Formula	Space group	System	Method	Remark	Result
Al4 Co1 Fe2 Mn5	I4mm, no. 107	-	MACE-MPA-0 (machine-learned potential)	-	Voigt–Reuss–Hill shear modulus 72.97 GPa; modulus of elasticity (Hill average) 185.1 GPa; Γ-point frequency of the computational cell's topmost phonon branch 328.8 1/cm; mixing enthalpy with respect to P4/mmm FeCo3Al2 and P4/mmm FeMn3Al2 23.75 meV atom⁻¹; ν (Hill average) 0.268; polycrystalline P-wave velocity 6.064 km s⁻¹
O7 S1 Te2	Pmn21, no. 31	-	r²SCAN and r²SCAN+rVV10	-	max. EO coefficient r_ij 11.4 pm/V; (n³r)_max 94.9 pm/V; highest n³r normalized by the relative permittivity in the field direction 6.80 pm/V
Ba4 Br2 Ge1 Se1	P2/m, no. 10	-	r²SCAN+rVV10	-	color coordinate L* 53; CIE 1976 a* coordinate -4; b* 6; chroma C* 8
Ag1 Pd3 Zn12	P4/mmm, no. 123	-	r2SCAN	-	real part of the dielectric constant at a wavelength of 633 nm -13; imaginary part of the dielectric constant at a wavelength of 633 nm 14
NiAl2Br8	C2/c	-	r²SCAN+U+rVV10	-	energy above the convex hull 10 meV atom⁻¹; density ρ 3.89 g cm⁻³
delafossite PtCoO2(01-12)/cubic BP(111)B interface	-	-	r²SCAN+rVV10	-	shortest interatomic distance across the interface 1.44 Å; interface dipole -0.16 eV
CaF2	Fm-3m	vacancy of F next to interstitial H	HSE06	shallow levels aren't counted	highest charge state in which the defect is stable 2 e
Ag1 Ca2	P-62m, no. 189	-	r2SCAN	-	real part of the dielectric constant at a wavelength of 633 nm -12; imaginary part of the dielectric constant at a wavelength of 633 nm 7.6